First-principles data

- ReBa₂TlN₄ (P2₁/m, No. 11): DFT-r2SCAN cell volume 321.4 Å³, number of formula units Z 2